With DFT (PBEsol), we obtain for Al2 Ir3 Mn1 (space group P-3m1) (UUDD spin arrangement) (remark: doubtful) an energy relative to the ferromagnetically initialized state of 48.57 meV per Mn atom.